Formula  Space group  Theory  Result
orthorhombic Fr₂RbBiH₃F₃  Fmm2  r²SCAN  unit cell volume (Z = 4) 952.1 Å³; volume per atom 23.80 Å³
tetragonal ScNb₂O₆  P4₂/mnm  r²SCAN  unit cell volume 213.8 Å³; number of formula units Z 2
BaSrTiSnO6  F-43m  rigid-ion Morse (force field)  unit cell volume (Z = 4) 523.2 Å³
TiRuCN  R-3m  r2SCAN+SOC  unit cell volume (hexagonal axes) 241.4 Å³; number of atoms in the cell 24
triclinic Ag₂ZnSiTeS₃  P1  r2SCAN+rVV10  unit cell volume 178.6 Å³; number of formula units Z 1
RuBr3  Pmmn  r2SCAN+rVV10  unit cell volume (Z = 4) 423.4 Å³; volume per atom 26.46 Å³
monoclinic Pt₃NiGeSi₃  Pm  GGA-PBE  unit cell volume 119.8 Å³; number of formula units Z 1
tetragonal ThSbTe  P4/nmm  r2SCAN+rVV10  unit cell volume (Z = 2) 178.9 Å³; volume per atom 29.81 Å³
monoclinic LiBaPmSe₃  P2₁/m  r2SCAN+rVV10  unit cell volume (12 atoms) 342.4 Å³; volume per atom 28.53 Å³
alpha-Zn₃P₂  P4₂/nmc  r²SCAN  unit cell volume (Z = 8) 730.5 Å³
rhombohedral Ga₂Se₂S  R3m  r2SCAN+rVV10  unit cell volume (hexagonal axes) 330.7 Å³; number of atoms in the cell 15
monoclinic Y₃C₂  C2/m  r²SCAN  unit cell volume (20 atoms) 410.4 Å³
ZrTiTe6  Pm  r2SCAN+rVV10  unit cell volume 227.7 Å³; number of atoms in the cell 8; volume per atom 28.46 Å³
tetragonal MnRu₃Si₂  P4/mmm  r²SCAN  unit cell volume (Z = 1) 76.32 Å³
tetragonal LuMn₂Al  I4/mmm  r²SCAN  unit cell volume (Z = 2) 139.0 Å³
tetragonal BaReSbBi  I4/mmm  GGA-PBEsol  unit cell volume (Z = 4) 450.1 Å³